Formula & Space group & System & experiment & Method & Remark & net magnetic moment μ [Bohr magnetons per atom] \\
\hline
BiRhCo & F$\bar{4}$3m & - & - & r2SCAN+rVV10 & - & 0.7 \\
CsCl-type FeRh & - & - & saturation moment per atom = 1.85 μB (CsCl-type, polycrystal, 52.0 at.% Rh; high-temperature ferromagnetic phase, extrapolated to 0 K, magnetization) & r2SCAN & - & 2.2 \\
ScIn7 & Fm-3m & - & - & r2SCAN & - & 0.0 \\
TaFeSrBaO$_{6}$ & F$\bar{4}$3m & - & - & r2SCAN & not the ground state & 0.5 \\
MnFe5Al6 & P4/mmm & +3.38% shear strain between [110] and [001] & - & PBEsol+SOC & doubtful & 0.1 \\
IrO$_{3}$F & P2$_{1}$/c & - & - & r2SCAN+rVV10 & the magnetic order is undecided & 0.2 \\
CsCoF3 & P63/mmc & (11-20) surface, 9.3 Å film & - & r2SCAN & - & 0.6 \\
manganomanganic oxide & I4$_{1}$/amd & - & saturation moment per atom = 0.267 μB (in a field of 10 kOe) & r2SCAN & in its own antiferromagnetic order & 0.0 \\
Co$_{4}$Mn$_{3}$Ge$_{6}$ & Cmm2 & - & - & r2SCAN & - & 0.8 \\
SnMn$_{2}$Sr$_{2}$Ge & Imma & - & - & r2SCAN & not the ground state & 1.6 \\
MoInO4 & I41md & - & - & HSE06 & - & 0.2 \\
Ni$_{3}$MgB & Pm$\bar{3}$m & - & - & r2SCAN & - & 0.1 \\
WGa$_{3}$N$_{5}$ & P3m1 & - & - & r2SCAN & - & 0.0 \\
SnPd$_{5}$Ge$_{2}$ & I4/mcm & - & - & PBEsol & - & 0.0 \\
Co$_{5}$Ba$_{6}$O$_{15}$ & P1 & - & - & r2SCAN+U & - & 0.1 \\
V$_{2}$MgO$_{5}$ & Cmcm & +1.2% strain applied along the [001] axis & - & PBEsol & - & 0.2 \\
VSBr & P2$_{1}$/m & - & - & r2SCAN+rVV10 & - & 0.7 \\
Co2FeGa & Fm-3m & - & saturation moment per atom = 1.3 μB (low temperature compared to Tc, SQUID magnetometry) & HSE06 & - & 1.5 \\
Al$_{10}$Cr$_{2}$Mg & Cmcm & - & - & r2SCAN & - & 0.4 \\
Al$_{2}$Fe$_{6}$B & P$\bar{6}$2m & - & - & r2SCAN & - & 1.6 \\
Pu$_{2}$ScRb$_{3}$S$_{6}$ & C2/m & - & - & r2SCAN+rVV10 & - & 0.0 \\
VCr3Ir12 & P4/mmm & - & - & r2SCAN & - & 0.3 \\
Bi$_{2}$PtPdTm$_{2}$ & P$\bar{4}$m2 & - & - & PBEsol & - & 0.5 \\
HfFeRhSn & F-43m & - & - & r2SCAN & - & 0.0 \\
ilmenite-type NiMnO3 & R-3 & - & saturation moment per atom = 0.088 μB (298 K, room temperature, not ground state) & r2SCAN & - & 0.2 \\
RuIn$_{2}$O$_{5}$ & Cc & - & - & r2SCAN & - & 0.0 \\
Zn$_{2}$Ni$_{3}$Ca & Cmmm & - & - & r2SCAN & - & 0.0 \\
RhNiFe$_{2}$ & Cmmm & - & - & r2SCAN & - & 2.0 \\
Sr3Sc2O7 & I4/mmm & - & - & r2SCAN & the magnetic order is undecided & 0.2 \\
Ba$_{2}$OTe & P4/nmm & - & - & r2SCAN+rVV10 & - & 0.0 \\
FeBSe3 & Pmn21 & - & - & r2SCAN+rVV10 & - & 0.0 \\
Fe$_{2}$Mg$_{3}$O$_{7}$ & Cmc2$_{1}$ & - & - & r2SCAN+U & - & 0.0 \\